Computed values

formula; symmetry; system; theory; remark; (0/-) CTL above the VBM [eV]
Ge2ON2; Cmc21; C on O's site; r2SCAN with HSE06 band edges; further charges may be stable; 3.60